Computed values

When Mn₂NiSn (space group F4̄3m) is calculated with r2SCAN+rVV10, the volume of the unit cell (Z = 4) is 233.9 Å³.
When CePdZn (space group Pnma) is calculated with r2SCAN, the volume of the unit cell is 249.0 Å³ and the number of formula units Z is 4.
We ran vdW-DF-cx on CaMnIrO₄ (space group P2/m) and found that its volume of the unit cell (7 atoms) is 85.08 Å³ and its volume per atom is 12.15 Å³.
When stannite-type Cu₂HgGeTe₄ is calculated with r2SCAN, the volume of the unit cell is 458.9 Å³ and the number of formula units Z is 2.
When ZrSSe (space group P6̄m2) is calculated with optB88-vdW, the volume of the unit cell is 145.8 Å³ and the number of formula units Z is 2.
We ran r2SCAN on Li₇Rh₇B₄ (space group Cmmm) and found that its volume of the unit cell is 443.5 Å³ and its number of formula units Z is 2.
We ran PBEsol on 51R-silicon carbide and found that its volume of the unit cell (hexagonal axes, Z = 51) is 1056 Å³.
We ran HSE06 on MgIn₂GeP₄ (space group I4̄) and found that its volume of the unit cell (Z = 2) is 380.2 Å³.
We ran r2SCAN+SOC on BaAu₃ (space group R3̄m) and found that its volume of the unit cell (hexagonal axes, 12 atoms) is 313.7 Å³ and its volume per atom is 26.14 Å³.
We ran r2SCAN on Co6LiZnGa4 (space group I4/mmm) and found that its volume of the unit cell (Z = 2) is 271.7 Å³.
When Mn₂P₂S₃Se₃ (space group Cm) is calculated with LDA, the volume of the unit cell (20 atoms) is 406.1 Å³ and the volume per atom is 20.31 Å³.
When ordered MgTe₀.₇₅S₀.₂₅ (space group Amm2) is calculated with PBEsol, the volume of the unit cell is 504.4 Å³, the number of atoms in the cell is 16 and the volume per atom is 31.52 Å³.
When Na₂SrZrF₈ (space group I4̄) is calculated with r2SCAN, the volume of the unit cell is 335.5 Å³ and the number of formula units Z is 2.
When NH₄LaCl₄ (space group I4₁/a) is calculated with r2SCAN, the volume of the unit cell is 714.8 Å³ and the number of formula units Z is 4.
We ran r2SCAN on InGaAl₂P₂Sb₂ (space group P2) and found that its volume of the unit cell (8 atoms) is 206.9 Å³ and its volume per atom is 25.86 Å³.
When Sc₂BN₃ (space group P6₃mc) is calculated with PBEsol, the volume of the unit cell is 139.1 Å³, the number of atoms in the cell is 12 and the volume per atom is 11.59 Å³.
We ran SevenNet-0 (machine-learned potential) on GdRu2GeSi (space group I4mm) and found that its volume of the unit cell is 177.0 Å³, its number of formula units Z is 2 and its volume per atom is 17.70 Å³.
We ran r2SCAN on Hf2N (space group P-3m1) and found that its volume of the unit cell (Z = 1) is 46.50 Å³.
We ran r2SCAN on LaHfP₂ (space group R3̄m) and found that its volume of the unit cell (hexagonal axes) is 263.5 Å³ and its number of formula units Z is 3.
We ran MACE-MPA-0 (machine-learned potential) on RbMg4LaAs4 (space group P2/m) and found that its volume of the unit cell (10 atoms) is 261.3 Å³.
When ZrSnS₄ (space group C2/m) is calculated with rVV10, the volume of the unit cell is 565.1 Å³, the number of formula units Z is 4 and the volume per atom is 23.55 Å³.
When RuSi2 (space group Fm-3m) is calculated with r2SCAN, the volume of the unit cell (12 atoms) is 179.0 Å³.
We ran r2SCAN on Cs₂RbSbF₆ (space group Fm3̄m) and found that its volume of the unit cell (40 atoms) is 913.1 Å³.
When BaAg4Cu3F12 (space group Im-3) is calculated with r2SCAN+U, the volume of the unit cell (40 atoms) is 598.4 Å³.
When PbBiO₂I (lead bismuth oxyiodide) (space group Cmcm) is calculated with r2SCAN, the volume of the unit cell is 457.2 Å³ and the number of atoms in the cell is 20.
When CaPd₇ (space group Fm3̄m) is calculated with PBEsol, the volume of the unit cell (Z = 4) is 491.2 Å³.
When SnPb₃C₂Ge₂ (space group Pmm2) is calculated with HSE06, the volume of the unit cell is 191.3 Å³ and the number of atoms in the cell is 8.
We ran r2SCAN on Pt₁₂SnPb₃ (space group Im3̄m) and found that its volume of the unit cell is 544.0 Å³ and its number of formula units Z is 2.
We ran HSE06 on Zn₂GeSiN₄ (space group I4̄2m) and found that its volume of the unit cell (16 atoms) is 171.6 Å³.
When ordered Ge₀.₅Si₀.₅O₂ (space group I4̄) is calculated with PBE, the volume of the unit cell is 190.7 Å³ and the number of atoms in the cell is 12.
We ran r2SCAN+rVV10 on NbBO₄ (space group I4₁/amd) and found that its volume of the unit cell (24 atoms) is 211.7 Å³.
When Sb2STe2 (space group C2/m) is calculated with LDA, the volume of the unit cell is 284.7 Å³, the number of formula units Z is 2 and the volume per atom is 28.47 Å³.